- HgMgSe₄Zn₂ [No. 156]: HSE03 unit cell volume (8 atoms) 204.6 Å³, volume per atom 25.58 Å³
- Ag₃₂O₃₂PoS₈Te₇ [No. 146]: r2SCANh unit cell volume (hexagonal axes, 240 atoms) 4013 Å³
- Al₄W [No. 87]: SevenNet-0 (machine-learned potential) unit cell volume (10 atoms) 152.5 Å³, volume per atom 15.25 Å³
- LaSc [No. 123]: DFT-r2SCAN (remark: doubtful: it relaxed to a cell whose proportions differ from the given one's by over 8%) unit cell volume (Z = 1) 61.78 Å³